First-principles data

## Sb2S3 (R-3m)
PET-MAD-S 1.6+D3(BJ) (machine-learned potential) results
unit-cell volume (hexagonal axes, 15 atoms): 360.4 Å³
volume per atom: 24.02 Å³

## HfTi3Si3Ge (Pm)
DFT-LDA results
unit-cell volume: 120.6 Å³
number of formula units Z: 1
volume per atom: 15.07 Å³

## calcium metavanadate (C2/m)
HSE06 hybrid DFT results
unit-cell volume (18 atoms): 272.3 Å³
volume per atom: 15.13 Å³

## V3SnO8 (Immm)
HSE06 hybrid DFT results
unit-cell volume (24 atoms): 245.9 Å³